Q: What does HSE06 hybrid DFT give for a (110)-oriented La$_{8}$PtAu$_{2}$ surface (C2/m) (d$_{slab}$ = 10.0 Å)?
A: The work function is 2.7 eV.

Q: What does r²SCAN+rVV10 give for a (100)-oriented ordered Ba$_{0.5}$Sr$_{0.5}$As$_{3}$ surface (Cm) (outermost layer half a layer of As, subsurface 2 As and Sr)?
A: The work function is 4.4 eV.

Task: estimate the r²SCAN+rVV10 result for a (14$\bar{5}$0)-oriented Th$_{3}$Pd$_{4}$ surface (R$\bar{3}$).
Answer: work function 3.5 eV

Q: What does r2SCAN meta-GGA give for a (100)-oriented Cr$_{2}$VTe$_{4}$ surface (C2/m) (outermost layer half a layer of V, subsurface Te)?
A: The work function is 3.9 eV.

Task: estimate the r2SCAN meta-GGA result for a (100)-oriented V$_{2}$CrGe surface (P4$_{2}$/mmc) (outermost layer half a layer of V, subsurface Cr$_{2}$Ge).
Answer: work function 3.9 eV

Q: What does r2SCAN meta-GGA give for a (10$\bar{1}$1)-oriented Pd$_{3}$CuAl$_{4}$ surface (R3) (outermost layer PdAl, subsurface PdAl and CuAl)?
A: The work function is 4.3 eV.

Task: estimate the r2SCAN meta-GGA result for a (010)-oriented Bi$_{3}$SbTe$_{2}$ surface (C2/c) (d$_{slab}$ = 7.0 Å).
Answer: work function 4.4 eV

Task: estimate the r2SCAN meta-GGA result for a (001)-oriented VRh$_{2}$Zn surface (Pmmm) (outermost layer Rh, subsurface Rh and 2 V).
Answer: work function 4.4 eV

Task: estimate the r2SCAN meta-GGA result for a (110)-oriented ScRuNiZn surface (F$\bar{4}$3m) (d$_{slab}$ = 4.3 Å).
Answer: work function 3.5 eV

Q: What does r2SCAN meta-GGA give for the (211) surface of Th3Si2 (P4/mbm)?
A: The work function is 3.2 eV.

Task: estimate the r2SCAN meta-GGA result for a (101)-oriented HfV$_{2}$Ga$_{4}$ surface (I4/mmm) (d$_{slab}$ = 4.0 Å).
Answer: work function 4.7 eV

Task: estimate the r2SCAN meta-GGA result for a (100)-oriented MnCoC surface (P2$_{1}$/c).
Answer: work function 4.5 eV